{"formula": "YNi₉In₂", "sg": "No. 127", "xc": "PBEsol+DMFT at 600 K with a fixed double counting", "DMFT magnetic-ion character of the band-edge states (lesser of the two edge values, 0 if there is no gap or a broad band defines it) [%]": 0.00, "electronic heat capacity coefficient by DMFT [mJ/(mol K²)]": 53}
{"formula": "CuSn with Co on 1 of 10 Cu sites and Zn on 2 of 10 Sn sites", "xc": "DFT (r2SCAN)", "remark": "it fails the test of stability", "reaction volume change ΔV/V_0 (elements → compound) [%]": -2.89, "heat of formation [eV/atom]": 0.00691, "formation energy relative to competing phases [eV/atom]": 0.067}
{"formula": "K3Pb4Cl12", "sg": "Im-3", "xc": "r2SCAN+rVV10", "E_above_hull [meV per atom]": 86, "E_coh [eV atom⁻¹]": 3.22, "density of states at the Fermi level [per eV per atom]": 0.21, "unenhanced Sommerfeld coefficient γ [mJ/(mol K²)]": 9.3, "D_calc [g/cm3]": 3.57, "heat of formation with spin-orbit effects included [eV atom⁻¹]": -1.534}
{"formula": "Co4Ni4Pt5", "sg": "I4/m", "xc": "DFT (r2SCAN)", "E_above_hull [meV per atom]": 46, "E_coh [eV atom⁻¹]": 5.15, "density of states at the Fermi level [per eV per atom]": 0.66, "unenhanced Sommerfeld coefficient γ [mJ/(mol K²)]": 20.3, "D_calc [g/cm3]": 14.53, "heat of formation with spin-orbit effects included [eV atom⁻¹]": -0.075}
{"formula": "La₂IrGa₂", "sg": "No. 12", "xc": "DFT (r2SCAN)", "E_above_hull [meV per atom]": 48, "E_coh [eV atom⁻¹]": 4.91, "density of states at the Fermi level [per eV per atom]": 0.80, "unenhanced Sommerfeld coefficient γ [mJ/(mol K²)]": 9.40, "D_calc [g/cm3]": 8.41, "heat of formation with spin-orbit effects included [eV atom⁻¹]": -0.775}
{"formula": "Zr₀.₅₁Al₀.₂₈Si₀.₂₁ glass", "xc": "DFT (r2SCAN)", "remark": "a learned potential made the glass", "lattice vibrational entropy at room temperature [k_B per atom]": 3.51, "ZPE [meV per atom]": 38.8}
{"formula": "Sc₂MoO₆", "sg": "No. 136", "xc": "PBEsol, harmonic, at constant volume", "harmonic lattice specific heat at 298 K computed with the PBEsol functional [J/(mol K)]": 171.0}
{"formula": "L12 titanium trialuminide (TiAl3)", "sg": "No. 221", "xc": "PBEsol+DMFT", "Sommerfeld constant [mJ/(mol K²)]": 6.072}
{"formula": "La₉Al₃N₂", "sg": "No. 164", "xc": "DFT (r2SCAN)", "E_above_hull [meV per atom]": 44, "E_coh [eV atom⁻¹]": 4.64, "density of states at the Fermi level [per eV per atom]": 0.60, "unenhanced Sommerfeld coefficient γ [mJ/(mol K²)]": 19.9, "D_calc [g/cm3]": 5.77}
{"formula": "ScPtAl₅", "sg": "No. 123", "xc": "DFT (r2SCAN)", "E_above_hull [meV per atom]": 37, "E_coh [eV atom⁻¹]": 4.63, "density of states at the Fermi level [per eV per atom]": 0.29, "unenhanced Sommerfeld coefficient γ [mJ/(mol K²)]": 4.83, "D_calc [g/cm3]": 5.18, "heat of formation with spin-orbit effects included [eV atom⁻¹]": -0.671}
{"formula": "ZrTi₂Ni₄P₄", "sg": "No. 6", "xc": "DFT (r2SCAN)", "E_above_hull [meV per atom]": 49, "E_coh [eV atom⁻¹]": 5.32, "density of states at the Fermi level [per eV per atom]": 0.21, "unenhanced Sommerfeld coefficient γ [mJ/(mol K²)]": 5.4, "D_calc [g/cm3]": 6.04}
{"formula": "CaRh₄O₈", "sg": "No. 166", "xc": "DFT (r2SCAN)", "E_above_hull [meV per atom]": 85, "E_coh [eV atom⁻¹]": 4.84, "density of states at the Fermi level [per eV per atom]": 0.33, "unenhanced Sommerfeld coefficient γ [mJ/(mol K²)]": 10.3, "D_calc [g/cm3]": 5.63}
{"formula": "NiWP₂(101̄0)", "sg": "No. 194", "case": "8.6 Å thick", "xc": "PBEsol+DMFT", "Sommerfeld constant [mJ/(mol K²)]": 6.208}
{"formula": "Ba₃InO", "sg": "No. 221", "xc": "DFT-PBEsol", "lowest zone-centre optic mode frequency (negative when imaginary) [cm-1]": 35.65, "coefficient of linear expansion at room temperature averaged over the three principal axes [×10⁻⁶ K⁻¹]": 16.63, "Grüneisen parameter at room temperature": 1.401, "heat capacity C_p at room temperature [J/(mol K)]": 126.95, "S(298.15 K) [J/(mol K)]": 250.55}
{"formula": "amorphous Ga₀.₁₃In₀.₀₈Se₀.₇₉", "xc": "r2SCAN+rVV10", "remark": "a learned potential made the glass", "lattice vibrational entropy at room temperature [k_B per atom]": 5.08, "ZPE [meV per atom]": 25.3}
{"formula": "ZrRh3In2", "sg": "Cmmm", "xc": "DFT (r2SCAN)", "E_above_hull [meV per atom]": 26, "E_coh [eV atom⁻¹]": 5.19, "density of states at the Fermi level [per eV per atom]": 0.50, "unenhanced Sommerfeld coefficient γ [mJ/(mol K²)]": 7.08, "D_calc [g/cm3]": 10.35}
{"formula": "Ca5Sb2Te2", "sg": "Cmce", "xc": "r2SCAN+rVV10", "50 K vibrational entropy [J/(mol K)]": 49.5, "100 K vibrational entropy [J/(mol K)]": 141.3, "200 K vibrational entropy [J/(mol K)]": 273.6, "298 K vibrational entropy [J/(mol K)]": 358.2, "600 K vibrational entropy [J/(mol K)]": 512.1, "1000 K vibrational entropy [J/(mol K)]": 625.5}
{"formula": "PdIn₄", "sg": "No. 123", "xc": "DFT (r2SCAN)", "E_coh [eV atom⁻¹]": 3.00, "density of states at the Fermi level [per eV per atom]": 0.41, "unenhanced Sommerfeld coefficient γ [mJ/(mol K²)]": 4.90, "D_calc [g/cm3]": 7.60}
{"formula": "ScFeGa2", "sg": "Cmcm", "xc": "DFT (r2SCAN)", "E_above_hull [meV per atom]": 81, "E_coh [eV atom⁻¹]": 3.99, "density of states at the Fermi level [per eV per atom]": 0.37, "unenhanced Sommerfeld coefficient γ [mJ/(mol K²)]": 3.48, "D_calc [g/cm3]": 6.24}
{"formula": "Mo₃VS₈", "sg": "No. 187", "case": "(0001) biaxial strain, ε = +1.5%", "xc": "PBEsol+DMFT", "Sommerfeld constant [mJ/(mol K²)]": 12.82}
{"formula": "Zr4Ir2Co", "sg": "R-3m", "xc": "PBEsol+DMFT", "Sommerfeld constant [mJ/(mol K²)]": 23.611}
{"formula": "CrPdNi₆", "sg": "No. 123", "xc": "PBEsol+DMFT", "Sommerfeld constant [mJ/(mol K²)]": 49.264}
{"formula": "ZnNi₅", "sg": "No. 189", "xc": "PBEsol+DMFT", "Sommerfeld constant [mJ/(mol K²)]": 76.68}
{"formula": "MgPtAl", "sg": "Pnma", "xc": "DFT (r2SCAN)", "E_above_hull [meV per atom]": 0.0, "E_coh [eV atom⁻¹]": 4.58, "density of states at the Fermi level [per eV per atom]": 0.33, "unenhanced Sommerfeld coefficient γ [mJ/(mol K²)]": 2.31, "D_calc [g/cm3]": 8.12, "heat of formation with spin-orbit effects included [eV atom⁻¹]": -0.900}